DFT results

CaAuAl in P-62m / r2SCAN / states at Fermi level with spin-orbit coupling 0.46 per eV per atom
SnAs2Te4 in R-3m / HSE06+D3 / calculated least direct gap 0.37 eV
Ba<sub>2</sub>CaO<sub>2</sub>F<sub>2</sub> in I4/mmm / r2SCAN / formation energy -3.40 eV/atom
AlAs (aluminum arsenide), interstitial B (B<sub>i</sub>) diffusion, singly positive / CCSD(T) embedded in RPA+ / migration barrier (in all three dimensions) 0.37 eV
Ti<sub>2</sub>C (dititanium carbide) in I4<sub>1</sub>/amd, P<sub>C</sub>, 1 out of 8 / PBEsol / density of states within about 0.4 eV of the Fermi level 0.614 states/eV per atom
HfAlSi in Cmcm / r2SCAN / interband ε2 (0.5 eV) 32 / interband ε2 (0.75 eV) 25 / interband ε2 (1 eV) 18 / interband ε2 (1.25 eV) 18 / interband ε2 (1.5 eV) 18 / interband ε2 (2 eV) 18
ScZrTi in P-3m1 / r2SCAN / volume 21.8 Å³/atom
Cs<sub>2</sub>AgScF<sub>6</sub> in Fm-3m / r2SCAN / energy above hull 0.0 meV/atom / cohesive energy 4.57 eV/atom / density 4.90 g/cm³
Ba<sub>2</sub>YCoO<sub>5</sub> in P2<sub>1</sub> / HSE06 / sizes of the largest moments within atomic spheres (Co) 2.78 μB / sizes of the largest moments within atomic spheres (O) 0.32 μB
C<sub>4</sub>H<sub>6</sub>N<sub>2</sub>Te<sub>2</sub>Si in Pmmn, at p = 1 GPa / G0W0+BSE / binding energy of the lowest direct exciton 1.600 eV / energy of the lowest bright exciton 3.578 eV / refractive index at 589 nm with excitons 1.884
TaW<sub>2</sub>SiGe in Pmc2<sub>1</sub> / r2SCAN / volume 15.3 Å³/atom
GaSi<sub>3</sub>C<sub>3</sub>N (010) in Pm / r2SCAN (remark: may be polar) / surface energy 2.82 J/m2
Pu₃NaCs₂O₁₂ in No. 166 / r2SCAN+U / magnetic moment 0.06 μB/atom
InGa<sub>2</sub>PSb<sub>2</sub> in I-4m2, keeping the InGa<sub>2</sub>PAs<sub>2</sub> lattice / PBEsol (remark: doubtful: the gap is so narrow that the bands may be crossed or inverted) / calculated band gap 0.04 eV
Ba<sub>3</sub>GeS<sub>5</sub> in I4/mcm / r2SCAN+rVV10 / energy above hull 18 meV/atom / cohesive energy 4.79 eV/atom / density 4.40 g/cm³ [experimental value: Ba3GeS5 (orthorhombic, Pnma): density 4.329 g/cm³ (single crystal, calculated from lattice parameters, X-ray)]
Mg<sub>2</sub>Mn<sub>2</sub>Ti in I4/mmm / MACE-MPA-0 (machine-learned potential) / lowest optical phonon at the zone centre (negative if imaginary) 110.3 cm⁻¹
Ag14AuAs in Amm2 / r2SCAN / nearest neighbours (Ag–Ag) 2.89 Å / nearest neighbours (Ag–As) 2.89 Å / nearest neighbours (Ag–Au) 2.91 Å
Li2PdNpO6 in R3 / r2SCAN / nearest neighbours (Li–O) 1.98 Å / nearest neighbours (Pd–O) 1.99 Å / nearest neighbours (Np–O) 2.05 Å
CuCoIrO<sub>6</sub> in P-1 / r2SCAN+U / electrons per atom (filled shells, Cu 3d) 9.1 / band centre from the Fermi level (filled shells, Cu 3d) -3.79 eV / electrons per atom (filled shells, Co 3d) 7.1 / band centre from the Fermi level (filled shells, Co 3d) -2.73 eV / electrons per atom (filled shells, Ir 5d) 6.0 / band centre from the Fermi level (filled shells, Ir 5d) -5.27 eV
ordered ZnTe<sub>0.75</sub>Se<sub>0.25</sub> in P-43m, Co<sub>Zn</sub> / HSE06 / transition level above valence band (0/-1) 1.63 eV / transition level below conduction band (0/-1) 0.45 eV
ZnCo<sub>2</sub>Se<sub>4</sub> in Fd-3m / r2SCAN / static dielectric constant 15.5
Mg<sub>2</sub>Ag<sub>3</sub> in C2/m / r2SCAN / resistivity times mean free path along worst axis 11.0 ×10⁻¹⁶ Ω m²
Li<sub>4</sub>Sr<sub>3</sub>Ge<sub>2</sub>N<sub>6</sub> (112) in C2/m / r2SCAN / surface ionization energy 3.04 eV
Ni7Pd3 in C2/m / r2SCAN / plasma frequency 5.92 eV / rms Fermi velocity 3.77 ×10⁵ m/s / resistivity times mean free path 7.39 ×10⁻¹⁶ Ω m² / lowest plasma frequency 5.75 eV / highest plasma frequency 6.24 eV / resistivity times mean free path along best axis 6.85 ×10⁻¹⁶ Ω m²
RhAu<sub>2</sub>Zn<sub>5</sub> in I4/mmm / r2SCAN / plasma frequency 6.63 eV / rms Fermi velocity 9.82 ×10⁵ m/s / resistivity times mean free path 11.4 ×10⁻¹⁶ Ω m² / lowest plasma frequency 5.17 eV / highest plasma frequency 7.25 eV / resistivity times mean free path along best axis 9.60 ×10⁻¹⁶ Ω m²
La<sub>2</sub>Ni<sub>7</sub>Al<sub>3</sub> in P2/m / r2SCAN / unscreened plasma energy of free electrons 3.60 eV / least unscreened plasma energy over polarisations 3.27 eV / lowest plasmon 14.17 eV / plasmonic quality −ε1/ε2 at 633 nm 0.41 / sunlight absorbed by an opaque piece 37 % / daylight through a 10 nm film 29 %
Na<sub>2</sub>PbVCl<sub>6</sub> in R3 / r2SCAN+U+rVV10 / energy above hull 51 meV/atom / density 3.45 g/cm³ / formation energy with spin-orbit coupling -1.658 eV/atom
BeZn<sub>4</sub>Se<sub>5</sub> in R3m / optB86b-vdW / calculated band gap 1.54 eV
CaV2O4 in C2221, (001) surface, ending in O over V, from the bulk band edges / r2SCAN+U / surface ionization energy 4.48 eV
Magnéli phase Ti6O11 in P-1 / r2SCAN+U / elastic constant (C24) 15.8 GPa / elastic constant (C25) 0.3 GPa / elastic constant (C26) -3.3 GPa / elastic constant (C34) 0.2 GPa / elastic constant (C35) -3.8 GPa / elastic constant (C36) -16.8 GPa
P41212 TeO2(100) on P2/c ScTaO4(010) / r2SCAN+rVV10 with HSE06 band edges / valence offset (film less substrate) 1.06 eV / conduction offset (film less substrate) -0.604 eV
As<sub>2</sub>S<sub>5</sub> (arsenic pentasulfide) in Fdd2 / r2SCAN+rVV10 / field gradient Vzz (As) -18.2 ×10²¹ V/m² / field gradient's asymmetry (As) 0.16 / quadrupole coupling size (As) 137 MHz / highest NQR line (As) 68.6 MHz